Calculated properties

r2SCAN predicts that Sc6Si2TeSe3 (C2/m, #12) has an energy above the ground-state hull of 33 meV atom⁻¹, a cohesive energy of 5.04 eV atom⁻¹, a Fermi-level density of states of 0.33 per eV per atom, an unrenormalized Sommerfeld coefficient γ_0 of 9.5 mJ/(mol K²), a crystallographic density D_x of 4.46 g/cm3 and a spin-orbit-corrected formation energy per atom of -1.424 eV atom⁻¹.

PBEsol+DMFT predicts that Ni8Cd (I4/mmm, #139) has a coefficient of the T-linear term in the electronic heat capacity of 147.06 mJ/(mol K²).